- La3Rh6Ge5 (space group Pmmn): DFT-r2SCAN density of states at the Fermi level 0.40 per eV per atom
- CoZrF6 (space group R-3): SevenNet-l3i5 (machine-learned potential) (remark: doubtful; without LO-TO splitting) maximum zone-center phonon frequency (no LO-TO splitting) 647 cm⁻¹